Simulation summary

| Compound | Symmetry | Functional | Result |
|---|---|---|---|
| orthorhombic InAgS₂ | - | DFT (r2SCAN) | largest longitudinal e 0.43 C/m²; largest longitudinal d 9.9 pC/N; largest shear d 16.0 pC/N; size of hydrostatic d 0.9 pC/N; largest longitudinal g 107 mV m/N; largest thickness coupling k2 2.3 % |
| Bi₄O₉B₂ | No. 14 | PBE+D3 | lattice constant a 11.214 Å; lattice constant b 6.572 Å; lattice constant c 11.142 Å; cell angle β 90.38 degrees |